HSE06 gives triclinic ZnTaO3F (space group P-1, triclinic) a calculated energy band gap of 6.0 eV.
r²SCAN+rVV10 predicts that monoclinic Sb2OF8 (space group C2/m, monoclinic) (remark: elastically unstable) has a 44 component of the elastic stiffness tensor in Voigt notation of -4.8 GPa, a 55 component of the elastic stiffness tensor in Voigt notation of 10.9 GPa, a 66 component of the elastic stiffness tensor in Voigt notation of 19.0 GPa, a 15 component of the elastic stiffness tensor in Voigt notation of -3.9 GPa, a 25 component of the elastic stiffness tensor in Voigt notation of -0.2 GPa and a 35 component of the elastic stiffness tensor in Voigt notation of -2.3 GPa.
r²SCAN+rVV10 gives Ca4SbAsBr2 (space group P2/m) an electron DOS mass mde of 0.78 m₀, an effective density of states in the conduction band at room temperature of 1.7e+19 cm⁻³, an E_CB2 − E_CB1 of 0.01 eV, an effective mass of a hole (m*h) of 0.79 m₀, a hole DOS mass mdh of 1.4 m₀ and a hole effective density of states (Nv) at room temperature of 3.9e+19 cm⁻³.
r2SCAN predicts that trigonal CaTiTeO6 (space group P-31c, trigonal) (at 600 K) has an ω at 50% κph accumulation (100 nm grains) of 81 cm⁻¹ and an ω at 90% κph accumulation (100 nm grains) of 235 cm⁻¹.
HSE06 gives CeMoO4Cl (space group P21/c) a max. abs. magnetic moment per Ce atom (within atomic spheres) of 0.95 μ_B.
r2SCAN predicts that MgCdHgS3 (space group Imm2) has a lowest Γ-point phonon frequency excluding acoustic modes (imaginary reported as negative) of 32.32 cm⁻¹, a mean κ_lat (T = 300 K) of 2.295 W/(m·K) and a direction-averaged lattice contribution to the thermal conductivity at room temperature with every element isotopically pure of 2.344 W/(m·K).
r2SCAN gives monoclinic magnesium nickel phosphide (MgNi3P2) (space group C2/m, monoclinic) a Ni 3d PDOS at EF (states/eV/Ni atom) of 0.54 and a P 3p PDOS at EF (states/eV/P atom) of 0.34.
r²SCAN with HSE06 band edges predicts that Li at the Zn position in tetragonal silver zinc vanadium oxide (AgZnVO4) (space group I-4, tetragonal) (remark: further charges may be stable) has a zero-phonon line for electron capture in charge state 0 of 2.73 eV, a lattice relaxation energy for electron capture by the 0 charge state of 0.59 eV, an average vibrational quantum for electron capture by a centre of charge 0 of 68 meV, a classical electron capture barrier ΔEb (initial charge 0) of 1.93 eV, a peak photon energy emitted if electron capture by the 0 charge state is radiative of 2.14 eV and an emission FWHM at room temperature for electron capture in charge state 0 of 0.51 eV.
r2SCAN gives orthorhombic Sr-Zn-Ga compound SrZn4Ga2 (space group Cmmm, orthorhombic) an absolute value of the nuclear quadrupole coupling constant of gallium of 13.0 MHz and a highest pure quadrupole resonance frequency of gallium of 6.56 MHz.
r²SCAN+rVV10 predicts that monoclinic barium ytterbium iodide (BaYbI4) (space group P2/m, monoclinic) has an average electron effective mass of 0.57 m₀.
r²SCAN+rVV10 gives P212121 BaGeO3(001) on R-3c IrF3(11-20) a separation work of 1.63 J m⁻², a shortest nearest-neighbour distance across the interface of 2.06 angstrom and an interfacial dipole shift of -4.77 eV.
r²SCAN+U gives monoclinic Ag5Cu3HP4O16 (space group C2/c, monoclinic) an electric field gradient (EFG) Vzz at hydrogen nuclei of 0.51 ×10²¹ V/m², an EFG asymmetry parameter η at the H site of 0.03, an absolute value of the nuclear quadrupole coupling constant of hydrogen of 0.035 MHz and a highest pure quadrupole resonance frequency of hydrogen of 0.027 MHz.
r²SCAN+D3(BJ) predicts that trigonal Ti3Sn2S5Se5 (space group P3m1, trigonal) (at 8 GPa) has a relative volume change of -13.63 %.
r2SCAN predicts that a (0001)-oriented surface of rhombohedral Ba-Cu-Ga compound BaCu2Ga (space group R-3m, rhombohedral) (half a plane of Ba termination above Cu) has a vacuum work function of 2.0 eV.
r²SCAN+rVV10 with HSE06 band edges predicts that P on In's site in In7GaP8 (space group F-43m) (site 4a at 0 0 0, in the growth that favours it most) (remark: further charges may be stable) has a formation energy ΔEf with the Fermi level at the center of the bandgap of 1.19 eV.
HSE06 gives monoclinic CuGaTeS (space group Cc, monoclinic) a V/N of 23 Å³/atom.